Computed values

Calculations on BiTeSe (space group C2/m) (at 600 K) with r2SCAN+rVV10 yield a lattice thermal conductivity within one 100 nm grain (a) of 0.46 W/(m K), a lattice thermal conductivity within one 100 nm grain (b) of 1.0 W/(m K) and a lattice thermal conductivity within one 100 nm grain (c) of 0.46 W/(m K).
With r2SCAN, we obtain for CdBeS2 (space group P-4m2) (at 600 K) a lattice thermal conductivity within one 100 nm grain (a) of 4.6 W/(m K), a lattice thermal conductivity within one 100 nm grain (b) of 4.6 W/(m K) and a lattice thermal conductivity within one 100 nm grain (c) of 2.3 W/(m K).